Calculations on the (0 0 1) facet of Y<sub>3</sub>SiS<sub>2</sub> (Immm) (top layer YS, then YSi) with r²SCAN yield a work function of 2.3 eV.